r²SCAN predicts that RuNi3Cu4 intermetallic (No. 115) (remark: doubtful) has a unit cell volume of 92.04 Å³ and a number of formula units Z of 1.

GGA-PBE gives In2CO (No. 166) a unit cell volume (hexagonal axes) of 167.4 Å³ and a number of formula units Z of 3.